First-principles data

With PBE, we obtain for rutile MgF2 (P42/mnm) a unit cell volume (6 atoms) of 68.26 Å³.
With LDA, we obtain for MoCu$_{2}$ (No. 191) a unit cell volume of 36.89 Å³ and a number of atoms in the cell of 3.
With PET-MAD-S 1.6 (machine-learned potential), we obtain for In2GaAlSb4 (P3m1) a unit cell volume of 256.4 Å³ and a number of atoms in the cell of 8.
With MACE-MPA-0+D3(BJ) (machine-learned potential), we obtain for cubic perovskite LaScO$_{3}$ (No. 221) a unit cell volume of 66.25 Å³ and a number of atoms in the cell of 5.
Calculations on ZnCdTe$_{2}$ (No. 115) with PBE yield a unit cell volume of 130.0 Å³ and a number of formula units Z of 1.
With rVV10, we obtain for C$_{16}$H$_{20}$S$_{2}$ (No. 2) (remark: doubtful: the cell isn't fully relaxed) a unit cell volume of 344.5 Å³ and a number of atoms in the cell of 38.
With r2SCAN+rVV10, we obtain for Tl$_{2}$HfBr$_{5}$I (No. 107) a unit cell volume (Z = 2) of 596.9 Å³.
With PBE, we obtain for Rb2WF4Cl2 (P4/mmm) a unit cell volume of 204.5 Å³ and a number of formula units Z of 1.
With r2SCAN, we obtain for Au6Zn2In (C2/m) a unit cell volume of 315.7 Å³, a number of atoms in the cell of 18 and a volume per atom of 17.54 Å³.
Calculations on GdMg$_{2}$Cu$_{3}$ (No. 129) with r2SCAN yield a unit cell volume (12 atoms) of 209.2 Å³.
Calculations on ordered Ge$_{0.1}$Si$_{0.9}$ (No. 82) with HSE06+D3 yield a unit cell volume of 395.6 Å³ and a number of atoms in the cell of 20.
With PET-MAD-S 1.6 (machine-learned potential), we obtain for CsRb$_{2}$AuF$_{4}$ (No. 44) a unit cell volume (16 atoms) of 352.0 Å³ and a volume per atom of 22.00 Å³.
With r2SCAN, we obtain for Al3NPAs (P3m1) a unit cell volume (Z = 1) of 105.4 Å³ and a volume per atom of 17.57 Å³.
Calculations on BaAsTe2F (C2/m) with optB88-vdW yield a unit cell volume of 610.2 Å³, a number of formula units Z of 4 and a volume per atom of 30.51 Å³.
With PBEsol, we obtain for RbHgP (No. 129) a unit cell volume (Z = 2) of 163.5 Å³.
With r2SCAN, we obtain for WIrSi (No. 62) a unit cell volume of 169.6 Å³ and a number of atoms in the cell of 12.
Calculations on stannite Cu2HgSnSe4 (I-42m) with PBEsol yield a unit cell volume of 386.1 Å³ and a number of atoms in the cell of 16.
Calculations on ZrPtSe$_{4}$ (No. 10) with SevenNet-0+D3(BJ) (machine-learned potential) yield a unit cell volume (Z = 1) of 132.0 Å³.
With r2SCAN+rVV10, we obtain for AgHg$_{2}$O$_{2}$Cl (No. 180) a unit cell volume (18 atoms) of 353.2 Å³.
Calculations on BaSr$_{2}$Sc$_{4}$O$_{9}$ (No. 166) with mBEEF yield a unit cell volume (hexagonal axes) of 689.3 Å³ and a number of atoms in the cell of 48.
With r2SCAN, we obtain for Sc4Ir2In5 (P2/m) a unit cell volume (Z = 1) of 232.6 Å³.
Calculations on TaNbW4Mo2 (P-4m2) with PBEsol yield a unit cell volume of 127.5 Å³ and a number of atoms in the cell of 8.
With LAK, we obtain for L12 TiPd$_{3}$ a unit cell volume of 62.88 Å³ and a number of atoms in the cell of 4.
Calculations on Cr$_{2}$CoGe (No. 123) with r2SCAN yield a unit cell volume (4 atoms) of 46.10 Å³ and a volume per atom of 11.52 Å³.
With r2SCAN, we obtain for MgZr$_{3}$Ti (No. 12) a unit cell volume (20 atoms) of 437.4 Å³.
Calculations on rock-salt NaBr (Fm-3m) with PBEsol yield a unit cell volume of 207.0 Å³ and a number of formula units Z of 4.
With PET-MAD-S 1.6 (machine-learned potential), we obtain for MgZnO$_{2}$ (No. 156) a unit cell volume of 47.16 Å³, a number of formula units Z of 1 and a volume per atom of 11.79 Å³.
Calculations on KAgZn$_{3}$S$_{4}$ (No. 8) with r2SCAN yield a unit cell volume of 388.1 Å³, a number of atoms in the cell of 18 and a volume per atom of 21.56 Å³.
With HSE06, we obtain for BaCaTi$_{2}$O$_{6}$ (No. 38) a unit cell volume of 243.6 Å³, a number of atoms in the cell of 20 and a volume per atom of 12.18 Å³.
Calculations on RbK3Np2Te6 (C2/m) with r2SCAN+rVV10 yield a unit cell volume (24 atoms) of 919.9 Å³ and a volume per atom of 38.33 Å³.
With PBEsol, we obtain for Tl$_{2}$Ga$_{2}$AlAs$_{5}$ (No. 119) a unit cell volume (20 atoms) of 509.6 Å³.
With PET-OMat-S (machine-learned potential), we obtain for CoSn (C2/m) a unit cell volume (Z = 8) of 265.5 Å³ and a volume per atom of 16.59 Å³.